* Mg2SeS (space group R-3m): r2SCAN volume per atom 19 Å^3/atom
* Tl2MgCa (space group Fm-3m): r2SCAN bare Drude plasma energy 5.41 eV, lowest plasmon energy ħω_pl 10.60 eV, LSPR quality factor −ε′/ε″ (λ = 633 nm) 3.5, solar absorptance αs (opaque) 17 %, daylight transmittance of a 10 nm film 50 %, mean ε2 over 800–2500 nm (interband only, no Drude term) 37
* AlCoPt2 (space group P4/mmm), (221)-oriented surface: r2SCAN surface energy γ 2.0 J m⁻²
* RuK2OF4 (space group Pbam), 99Ru Mössbauer spectroscopy: r2SCAN δ(Ru) relative to metallic Ru -0.34 mm/s, Ru Mössbauer quadrupole coupling constant e²qQ 0.14 mm/s, Vzz at the Ru nucleus 1.85 ×10²¹ V/m², EFG asymmetry parameter η at the Ru site 0.33